Computed values

We ran r2SCAN+rVV10 on the PbF$_2$(111)/cubic CdS(111)A interface, fit 2 and found that its interface separation energy is 0.662 J/m^2, its smallest cross-interface atomic separation is 2.34 Å and its interface dipole potential step ΔV is -0.0809 eV.

We ran r2SCAN+rVV10 on the Mg$_2$Ge(111)/InSiTe$_3$(0001) interface and found that its interface separation energy is 0.44 J/m^2, its smallest cross-interface atomic separation is 2.89 Å and its interface dipole potential step ΔV is -1.22 eV.

We ran r2SCAN+rVV10 on Pa-3 PdAs2(111) on P63/mmc BN(0001) (remark: this method failed a lab check: work of separation) and found that its interface separation energy is 0.40 J/m^2.

When the NaH(100)/cubic CdSe(110) interface is calculated with r2SCAN+rVV10, the interface separation energy is 0.46 J/m^2, the smallest cross-interface atomic separation is 1.83 Å and the interface dipole potential step ΔV is -2.13 eV.

When the AlAs(110)/ScAlN$_2$(110) [wurtzite (10-10)] interface is calculated with r2SCAN+rVV10, the interface separation energy is 1.26 J/m^2, the smallest cross-interface atomic separation is 1.88 Å and the interface dipole potential step ΔV is 2.02 eV.

When the InGaAs$_2$(100) [zincblende (110)]/SrSe(100) interface is calculated with r2SCAN+rVV10, the interface separation energy is 0.386 J/m^2, the smallest cross-interface atomic separation is 2.80 Å and the interface dipole potential step ΔV is 1.07 eV.

We ran r2SCAN+rVV10 on the AlGaN$_2$(010) [wurtzite (10-10)]/BaS(100) interface and found that its interface separation energy is 0.71 J/m^2, its smallest cross-interface atomic separation is 2.43 Å and its interface dipole potential step ΔV is 1.55 eV.

We ran r2SCAN+rVV10 on the GeAsSe(001)/CaMoO$_4$(001) interface and found that its interface separation energy is 0.33 J/m^2, its smallest cross-interface atomic separation is 3.06 Å and its interface dipole potential step ΔV is -0.21 eV.

We ran r2SCAN+rVV10 on the Cu(110)/cubic HfO$_2$(110) interface (remark: this method failed a lab check: work of separation) and found that its interface separation energy is 1.90 J/m^2.

When the Na$_2$S(110)/KBr(110) interface is calculated with r2SCAN+rVV10, the interface separation energy is 0.523 J/m^2, the smallest cross-interface atomic separation is 3.04 Å and the interface dipole potential step ΔV is 0.676 eV.

We ran r2SCAN+rVV10 on the Ta$_2$AlC(0001)/ZrOS(110) interface (remark: this method failed a lab check: work of separation) and found that its interface separation energy is 2.43 J/m^2.

We ran r2SCAN+rVV10 on the MgO(100)/Bi$_2$GeTe$_4$(0001) interface and found that its interface separation energy is 0.318 J/m^2, its smallest cross-interface atomic separation is 3.37 Å and its interface dipole potential step ΔV is -0.406 eV.

We ran r2SCAN+rVV10 on P4mm BaTiO3(100) on Cmc21 Cs2S3(010) and found that its interface separation energy is 0.72 J/m^2, its smallest cross-interface atomic separation is 2.64 Å and its interface dipole potential step ΔV is 2.60 eV.

When the WC(10$\bar{1}$1)/CaCd$_2$P$_2$(0001) interface is calculated with r2SCAN+rVV10 (remark: this method failed a lab check: work of separation), the interface separation energy is 2.28 J/m^2.

We ran r2SCAN+rVV10 on P63/mmc Mg(10-11) on Pmmn TaNi3(010) and found that its interface separation energy is 3.51 J/m^2, its smallest cross-interface atomic separation is 2.48 Å and its contact potential difference Φ(Mg) − Φ(TaNi$_3$) is -0.933 eV.

When the cubic CdSe(110)/TiNiSn(110) interface is calculated with r2SCAN+rVV10, the interface separation energy is 1.99 J/m^2, the smallest cross-interface atomic separation is 2.36 Å and the interface dipole potential step ΔV is -0.02 eV.